WMo$_3$TeS$_7$ (#6) by DFT (LDA) (remark: doubtful: it includes the strain energy of another functional's geometry) -> excess enthalpy over a mechanical mixture of Pm WMo$_3$Te$_8$ and Pm WMo$_3$S$_8$ -15.05 meV/atom